C15 HfFe2 (space group Fd-3m), (311) surface | DFT-r2SCAN | r2SCAN molecular adsorption energy of NH$_{3}$ -1.30 eV